crystal & space group & theory & result \\
\hline
α-quartz SiO2 & P3221 & SevenNet-0 (machine-learned potential) & unit cell volume (Z = 3) 120.3 Å³ \\
orthorhombic AsLaTe & No. 62 & MS-PBEl & unit cell volume (12 atoms) 346.7 Å³ \\